According to DFT (r2SCAN), M-ytterbium tantalate has a calculated energy gap of 0.90 eV. At the r2SCAN+rVV10 level, orthorhombic disilicon dinitride oxide (100) covered by monoclinic tantalum ditelluride (20-1) shows a shortest interfacial contact distance of 2.07 Å. At the r2SCAN and r2SCAN+rVV10 level, orthorhombic Al2SnSe4 in Cccm (remark: has imaginary modes) shows a high-frequency dielectric constant ε_∞ of 8.30, a refractive index of 2.88, a n_max − n_min of 0.248, a sub-bandgap reflectance of 0.235, an electronic polarizability of 30.1 Å³ per formula unit and a maximum polar-mode LO frequency ω_LO of 410 cm⁻¹. At the hybrid DFT (HSE06) level, MgZr3Pt2CuAl2 in Amm2 shows a ΔH_f of -0.83 eV atom⁻¹. At the hybrid DFT (HSE06) level, monoclinic C16H24Cl4CuN2 in C2 shows a size of the largest magnetic moment inside any copper atomic sphere of 0.64 μ_B. According to DFT (r2SCAN), tetragonal Ti5NbBi2 in I4/mmm has a minimum Ti–Nb interatomic distance of 2.88 Å, a NN Ti–Ti separation of 2.88 Å and a minimum Ti–Bi interatomic distance of 2.96 Å. According to hybrid DFT (HSE06), P in place of Ge at the interface of Al(001) on Ge(001) (1.55×10¹⁴ per cm²) (remark: the reference site may not be converged; an idealized interface; the same calculation in r2SCAN failed its lab check) has an interface segregation energy E_seg with respect to bulk Ge of -0.94 eV. According to DFT (PBEsol), tetragonal La3LuAg4O4 in I4mm (remark: without LO-TO splitting) has a highest phonon wavenumber at q = 0 (without LO–TO splitting) of 561 cm⁻¹. At the r2SCAN+rVV10 level, Cs2CePd3S6 in Fmmm shows a principal EFG component V_zz at the Ce site of -6.59 ×10²¹ V/m² and an EFG asymmetry parameter η at the Ce site of 0.15. At the r2SCAN+U level, rhombohedral Sr6Ni5O15 in R32 (calculated at 300 K) shows a 50% thermal conductivity accumulation frequency of 55 cm⁻¹ and a 90% thermal conductivity accumulation frequency of 216 cm⁻¹. According to HSE06+SOC, mobile electrons in monoclinic Sr2CdWO6 in P2_1/c has a peak τ-scaled power factor σS²/τ at room temperature of 11 ×10¹⁰ W/(m K² s), a peak τ-scaled power factor σS²/τ at 600 K of 14 ×10¹⁰ W/(m K² s) and a peak τ-scaled power factor σS²/τ at 900 K of 13 ×10¹⁰ W/(m K² s). At the r2SCAN+U+rVV10 level, CrBrCl2 in C2/m shows a CBM effective mass of 2.70 m_e.